Compound  Symmetry  Method  Unit cell volume [Å³]  Number of atoms in the cell
SrNb2O6  P-31m  vdW-DF3-opt1  127.4  9